ClO$_{3}$STb (space group Pnma) by r²SCAN+rVV10 => conventional cell volume 423.4 Å³, number of formula units Z 4, volume per atom 17.64 Å³
AuLa$_{6}$Pt$_{2}$ (space group P$\bar{3}$1m) by r²SCAN => conventional cell volume (9 atoms) 316.4 Å³
GaTaCGe (space group P3m1) by PBEsol => conventional cell volume (Z = 2) 126.4 Å³
MnNb$_{2}$Zr (space group Immm) by TM => conventional cell volume (Z = 2) 135.6 Å³